| compound | symmetry | system | theory | remark | result |
|---|---|---|---|---|---|
| Ca2PbSnTe4 | P4/mmm | - | hybrid DFT (HSE06) | - | theoretical E_gap 0.75 eV |
| Y2RhIr4Ge3 | P-4m2 | - | DFT (r2SCAN) | - | plasma frequency ω_p 2.65 eV; rms Fermi velocity ⟨v_F²⟩^(1/2) 3.22 ×10⁵ m/s; ρλ 25.8 ×10⁻¹⁶ Ω m²; min. plasma freq. 1.77 eV; ω_p,max 2.99 eV; ρ_0λ along the best axis 20.9 ×10⁻¹⁶ Ω m² |
| Hf2ZrCo9 | R-3m | - | DFT (r2SCAN) | - | formation energy -0.19 eV atom⁻¹ |
| LiAgPdBr6 | P-31c | - | r2SCAN+rVV10 shifted to the HSE06 gap | - | theoretical onset–gap separation (E_onset − E_gap) 0.14 eV; direct-transition absorption onset at α = 10 × 10⁴ cm⁻¹ 1.43 eV; direct optical absorption coefficient α at λ = 589 nm 41 per μm; limiting efficiency of a 0.5-micrometre-thick solar cell based on the direct absorption spectrum 29.0 % |
| C15 PuCo2 | Fd-3m | - | DFT (r2SCAN) | - | volume magnetization μ_0M 0.77 T |
| SrPtSn2 | Immm | - | DFT (r2SCAN) | - | hyperbolic spectral bandwidth Δ(ħω) 0.00 eV; mean interband ε″ (800–2500 nm) 28 |
| ZrTi4Se10 | P-3m1 | - | r2SCAN+D3(BJ) | - | average volume per atom 22.5 Å^3/atom |
| Cu3NbTe2S2 | Cmm2 | at 600 K | DFT (r2SCAN) | - | cubic-to-harmonic force ratio in percent at classical thermal displacements 27; percentage contribution of four-phonon processes to the scattering of heat-carrying phonons 19; percent of lattice heat conduction due to interband phonon tunneling 3 |
| Rb2NaIrO6 | Fm-3m | - | mBJ | doubtful | harmonic mean of the directional hole effective masses 4.118 m_0 |
| LaAuSb2 | P4/nmm | - | rev-vdW-DF2 | - | formation energy -0.79 eV atom⁻¹ |
| La3PS2 | Immm | - | MS1 | - | formation energy -2.11 eV atom⁻¹ |
| TeO2 | Pmc21 | holes | r2SCAN with spin–orbit coupling | - | Seebeck coefficient at 900 K and a carrier concentration of 1e+18 cm⁻³ 741 μV K⁻¹; Seebeck coefficient at 900 K and a carrier concentration of 1e+19 cm⁻³ 542 μV K⁻¹; Seebeck coefficient at 900 K and a carrier concentration of 1e+20 cm⁻³ 346 μV K⁻¹; Seebeck coefficient at 900 K and a carrier concentration of 1e+21 cm⁻³ 160 μV K⁻¹ |
| LaNiRhB2C | I-4m2 | - | DFT (r2SCAN) | - | size of the B NMR quadrupolar coupling C_Q 1.35 MHz; highest ν_NQR(B) 0.682 MHz; V_zz at the C nucleus -1.74 ×10²¹ V/m²; asymmetry parameter η of the C EFG tensor 0.00 |
| La4WAs2Te | P2/m | - | hybrid DFT (HSE06) | - | theoretical E_gap 0.00 eV |
| ZnSe | - | Ti_i, in the growth that favours it most | r2SCAN with HSE06 band edges | further charges may be stable | defect formation energy at mid-gap 2.11 eV |
| Sr2Zn6Sn3 | P-62m | - | DFT (r2SCAN) | - | avg. Bader charge (Sr) 1.38 e; avg. Bader charge (Zn) -0.06 e; avg. Bader charge (Sn) -0.79 e |
| Mg6In5Bi | Cmmm | - | DFT (r2SCAN) | - | Mg–In nearest-neighbor distance 3.13 Å; Mg–Bi nearest-neighbor distance 3.22 Å |
| Ca8Cu2Ga | Cm | - | DFT (r2SCAN) | - | plasma frequency ω_p 2.19 eV; rms Fermi velocity ⟨v_F²⟩^(1/2) 3.12 ×10⁵ m/s; ρλ 33.9 ×10⁻¹⁶ Ω m²; min. plasma freq. 1.98 eV; ω_p,max 2.29 eV; ρ_0λ along the best axis 31.5 ×10⁻¹⁶ Ω m² |
| V2MoAl | P4/mmm | - | DFT (r2SCAN) | - | formation energy -0.22 eV atom⁻¹ |
| Cu2HgO4 | I41/amd | - | DFT (r2SCAN) | - | avg. Bader charge (Cu) 1.31 e; avg. Bader charge (Hg) 1.10 e; avg. Bader charge (O) -0.93 e |
| CaAg2Ge | Cm | - | DFT (r2SCAN) | - | L* (CIELAB colour) 77; a* coordinate in CIELAB color space 2; CIE 1976 b* coordinate 1; chroma in the CIE L*a*b* colour space 2 |
| La2MgCoZn | P4/mmm | - | DFT (r2SCAN) | - | La 5d partial density of states at the Fermi level per eV per La atom 1.16; La 4f partial density of states at the Fermi level per eV per La atom 0.11; Co 3d partial density of states at the Fermi level per eV per Co atom 0.52; Zn 3d partial density of states at the Fermi level per eV per Zn atom 0.010 |
| HfSn2O6 | Pbcn | - | r2SCAN+rVV10 | - | average volume per atom 11.9 Å^3/atom |
| TiSnNbO6 | P-31c | - | r2SCAN+U | - | DOS at E_F with SOC 0.20 per eV per atom |